Computed values

[r2SCAN] SrCaF4 [I41/amd]: distance to the next valence band = 0.00 eV
[r2SCAN] K3CdB5O10 [P21/c, monoclinic]: distance to the next valence band = 0.00 eV
[r2SCAN+rVV10] Ag3At2Cl [Imm2, orthorhombic]: distance to the next valence band = 0.74 eV
[r2SCAN+rVV10] Cs3Y3HfS8 [R-3m, rhombohedral]: distance to the next valence band = 0.00 eV
[r2SCAN+rVV10] Cs3TaSe4 [Pnma, orthorhombic]: distance to the next valence band = 0.00 eV
[r2SCAN+rVV10] SrCa2BiP [P4/mmm, tetragonal]: distance to the next valence band = 0.00 eV
[r2SCAN+rVV10] RbK2CaI5 [Immm, orthorhombic]: distance to the next valence band = 0.02 eV
[r2SCAN+rVV10] Ba8As5H [I-4, tetragonal]: distance to the next valence band = 0.00 eV
[r2SCAN] Rb2LiAlF6 [R-3m, rhombohedral]: distance to the next valence band = 0.04 eV
[r2SCAN] CaYCuSe3 [Cmcm, orthorhombic]: distance to the next valence band = 0.00 eV
[r2SCAN+rVV10] TlSe-type TlInS2: distance to the next valence band = 1.08 eV
[r2SCAN] Na4Se3S [P3m1, trigonal]: distance to the next valence band = 0.00 eV
[r2SCAN+rVV10] CsLiBeBr4 [P21/m, monoclinic]: distance to the next valence band = 0.60 eV
[r2SCAN] Cs2Sb4O11 [C2/m]: distance to the next valence band = 0.00 eV
[r2SCAN] Bi25GaO39 [P1, triclinic]: distance to the next valence band = 0.02 eV
[r2SCAN] Rb2Zr6O13 [C2/m, monoclinic]: distance to the next valence band = 0.00 eV
[r2SCAN] LiCoPtS4 [Imma, orthorhombic]: distance to the next valence band = 0.00 eV
[r2SCAN+rVV10] C8H14S4 [P-1, triclinic]: distance to the next valence band = 0.00 eV
[r2SCAN+rVV10] C22H16N2O2 [P-1, triclinic]: distance to the next valence band = 0.88 eV
[r2SCAN+rVV10] C12H14ClN5O2S [P-1, triclinic]: distance to the next valence band = 0.00 eV
[r2SCAN+rVV10] K2ThS3 [C2/m, monoclinic]: distance to the next valence band = 0.00 eV
[r2SCAN+rVV10] C13H19NO7 [P21, monoclinic]: distance to the next valence band = 0.17 eV
[r2SCAN] Ba2SrWN4 [Pmn21]: distance to the next valence band = 0.29 eV
[r2SCAN+rVV10] TlBiBr4 [C2/c]: distance to the next valence band = 0.10 eV
[r2SCAN] SrHfV2O8 [C2/m, monoclinic]: distance to the next valence band = 0.06 eV
[r2SCAN] Ba3Sr4(BO3)3F5 [P63mc, hexagonal]: distance to the next valence band = 0.00 eV
[r2SCAN+rVV10] RbKZn2AsP [P3m1]: distance to the next valence band = 0.00 eV
[r2SCAN] Ba3H5I [Cmcm, orthorhombic]: distance to the next valence band = 0.01 eV
[r2SCAN+rVV10] Sr2OBr2 [Ibam, orthorhombic]: distance to the next valence band = 0.06 eV
[r2SCAN] Cu2GaAsSe4 [I-42m, tetragonal]: distance to the next valence band = 0.70 eV
[r2SCAN] Ba2BiAlO6 [R-3m, rhombohedral]: distance to the next valence band = 0.08 eV
[r2SCAN] TlTa3O6(SeO3)2 [P-3m1, trigonal]: distance to the next valence band = 0.04 eV